Simulation summary

[r2SCAN] V2MnNi9 in P4/mmm (remark: metallic, and in good metals electrons carry most of the heat): bulk modulus divided by modulus of rigidity = 2.02, longitudinal sound velocity = 6.48 km/s, shear wave velocity = 3.54 km/s, mean sound velocity vm = 3.95 km/s, θD = 529 K, κ_min = 1.5 W/m-K
[r2SCAN+rVV10] Ga2EuTe4 in Cccm: bulk modulus divided by modulus of rigidity = 1.54, longitudinal sound velocity = 3.07 km/s, shear wave velocity = 1.81 km/s, mean sound velocity vm = 2.00 km/s, θD = 188 K, κ_min = 0.37 W/m-K
[r2SCAN] Rh6MnMg5 in Cmmm (remark: metallic, and in good metals electrons carry most of the heat): bulk modulus divided by modulus of rigidity = 1.86, longitudinal sound velocity = 5.53 km/s, shear wave velocity = 3.10 km/s, mean sound velocity vm = 3.45 km/s, θD = 421 K, κ_min = 1.1 W/m-K
[r2SCAN] ZnRh5Mg6 in Immm (remark: metallic, and in good metals electrons carry most of the heat): bulk modulus divided by modulus of rigidity = 2.06, longitudinal sound velocity = 5.33 km/s, shear wave velocity = 2.89 km/s, mean sound velocity vm = 3.23 km/s, θD = 390 K, κ_min = 1.0 W/m-K
[r2SCAN] Ag2IrMg4 in R-3m (remark: metallic, and in good metals electrons carry most of the heat): bulk modulus divided by modulus of rigidity = 2.28, longitudinal sound velocity = 4.20 km/s, shear wave velocity = 2.21 km/s, mean sound velocity vm = 2.47 km/s, θD = 277 K, κ_min = 0.68 W/m-K
[r2SCAN] La4P3O4 in Amm2 (remark: metallic, and in good metals electrons carry most of the heat): bulk modulus divided by modulus of rigidity = 1.91, longitudinal sound velocity = 4.84 km/s, shear wave velocity = 2.69 km/s, mean sound velocity vm = 3.00 km/s, θD = 325 K, κ_min = 0.76 W/m-K
[r2SCAN] Ag4HgSi2S7 in Cc: bulk modulus divided by modulus of rigidity = 3.66, longitudinal sound velocity = 3.83 km/s, shear wave velocity = 1.71 km/s, mean sound velocity vm = 1.93 km/s, θD = 206 K, κ_min = 0.52 W/m-K
[r2SCAN] SnZr5Ge2 in I4/mcm (remark: metallic, and in good metals electrons carry most of the heat): bulk modulus divided by modulus of rigidity = 1.73, longitudinal sound velocity = 5.48 km/s, shear wave velocity = 3.13 km/s, mean sound velocity vm = 3.48 km/s, θD = 377 K, κ_min = 0.86 W/m-K
[r2SCAN] PbPdSiP4O14 in P21/m: bulk modulus divided by modulus of rigidity = 1.39, longitudinal sound velocity = 5.34 km/s, shear wave velocity = 3.24 km/s, mean sound velocity vm = 3.58 km/s, θD = 466 K, κ_min = 1.3 W/m-K
[r2SCAN] α-BaHfP2O8: bulk modulus divided by modulus of rigidity = 1.66, longitudinal sound velocity = 4.93 km/s, shear wave velocity = 2.85 km/s, mean sound velocity vm = 3.16 km/s, θD = 382 K, κ_min = 0.98 W/m-K
[r2SCAN] HfV4Mo in F-43m (remark: metallic, and in good metals electrons carry most of the heat): bulk modulus divided by modulus of rigidity = 7.38, longitudinal sound velocity = 5.01 km/s, shear wave velocity = 1.70 km/s, mean sound velocity vm = 1.93 km/s, θD = 233 K, κ_min = 0.77 W/m-K
[r2SCAN+rVV10] β-GeS2 in P21/c: bulk modulus divided by modulus of rigidity = 1.37, longitudinal sound velocity = 3.19 km/s, shear wave velocity = 1.94 km/s, mean sound velocity vm = 2.15 km/s, θD = 216 K, κ_min = 0.45 W/m-K; vs experimental value: GeS2 (amorphous): Debye temperature 170 K (low-temperature limit)